Computed values

Calculations on the (0001) surface plane of Zr$_{6}$O in No. 162 (terminated by O over 3 Zr) with DFT (r2SCAN) yield a work function of 3.74 eV.